La2Au3Ga4Ge [P-4m2] by r2SCAN → absorption cross section per unit volume of a small sphere in water from 400 to 700 nm 15 μm²/μm³, absorption cross section per unit volume of a small sphere in water from 700 to 1350 nm 5.4 μm²/μm³
orthorhombic AlZn2Pt2NiZr3 [Amm2] by r2SCAN → absorption cross section per unit volume of a small sphere in water from 400 to 700 nm 14 μm²/μm³, absorption cross section per unit volume of a small sphere in water from 700 to 1350 nm 4.6 μm²/μm³